Computed values

We ran r2SCANh on trigonal AsBr₂CdGeInSe in P3m1, No. 156 and found that its volume of the unit cell (7 atoms) is 202.8 Å³.
We ran r2SCAN on tetragonal La₂O₄TeTh in P4/mmm, No. 123 and found that its volume of the unit cell (8 atoms) is 154.7 Å³.
When monoclinic Cu₂Se₃SiTeZn in Cm, No. 8 is calculated with HSE06, the volume of the unit cell (16 atoms) is 364.6 Å³ and the volume per atom is 22.79 Å³.
When Cs2CuCdInS4 in Cc is calculated with r2SCAN, the volume of the unit cell is 1011 Å³, the number of atoms in the cell is 36 and the volume per atom is 28.08 Å³.